DFT results

Within r2SCAN meta-GGA, Rh3CuZn2 in Cmmm, no. 65 is found to have a magnetic moment per formula unit of 0.56 μB.

CsCeGaSe4 in P21/m was studied in r2SCAN+rVV10, where its total magnetic moment equals 0.00 μB per formula unit.

L12 TiCo3 was studied in DFT-LDA, where its net moment equals 0.00 μB/formula unit.

Within GGA-PBEsol, Fe2Ni in Pnma, no. 62 is found to have a net magnetic moment of 5.20 μB per formula unit.

Within r2SCAN meta-GGA, Ag3Cl2F3 in Cm, no. 8 is found to have a net moment m per formula unit of 0.37 Bohr magnetons.

YThFe4Ge4 in P4/mmm, no. 123 was studied in r2SCAN meta-GGA (remark: the magnetic order is undecided), where its net moment equals 0.00 μB/formula unit.

Within r2SCAN meta-GGA, B2 YAl is found to have a total spin moment per formula unit of 0.00 μB.

Within DFT-LDA, Fe7Mn in Pmmm is found to have a total magnetic moment per formula unit of 16.64 μB.

Within r2SCAN meta-GGA, CaSnN2 in R-3m, no. 166 is found to have a net magnetic moment of 0.00 μB/formula unit.

Within r2SCAN meta-GGA, Cs2BaZn3F12 in R-3m, no. 166 is found to have a total magnetic moment of 2.00 μB per formula unit.

Tl2BiInS4 in P2/m, no. 10 was studied in r2SCAN meta-GGA, where its total spin moment equals 0.00 μB per formula unit.

Within r2SCAN+rVV10, SnAs in P63/mmc is found to have a magnetic moment of 0.00 μB/formula unit.

Within r2SCAN meta-GGA, Sm2Mn3Sb4S12 in C2/m, no. 12 (remark: in its own antiferromagnetic order; 4f moments left out) is found to have a magnetic moment per formula unit of 0.00 μB.

Within r2SCAN+rVV10, Pd5As3 in I-43m, no. 217 is found to have a magnetic moment of 0.00 μB per formula unit.

Within r2SCAN meta-GGA, DyCu4Al8 in I4/mmm, no. 139 (remark: 4f moments left out) is found to have a net magnetic moment of 0.00 μB per formula unit.

Na2Mn2Ag3O6 in P-31m, no. 162 was studied in r2SCAN meta-GGA (remark: another spin order may be lower), where its net moment equals 6.99 μB/formula unit.

Within r2SCAN+rVV10, Y2AsTe in R-3m is found to have a net moment of 0.00 μB/formula unit.

Within r2SCAN meta-GGA, Sr3IrAu in C2/m, no. 12 is found to have a total magnetic moment per formula unit of 0.00 μB.

Be4SiN4 in Pnnm, no. 58 was studied in HSE06 hybrid DFT, where its net moment equals 0.00 μB/formula unit.

spinel Zr3N4 was studied in r2SCAN meta-GGA, where its total spin moment equals 0.00 μB per formula unit.

Within r2SCAN meta-GGA, Mg4Rh3Au in I4/mmm, no. 139 is found to have a total magnetic moment of 0.00 μB/formula unit.

LuIr2B2 in Fddd, no. 70 was studied in r2SCAN meta-GGA, where its magnetic moment equals 0.00 μB/formula unit.

LaRu2C2 in Fddd, no. 70 was studied in r2SCAN meta-GGA, where its total magnetic moment per formula unit equals 0.00 μB.

H4CuO2Br2 in C2/m, no. 12 was studied in GGA-PBEsol (remark: not the ground state), where its net moment m per formula unit equals 1.00 Bohr magnetons.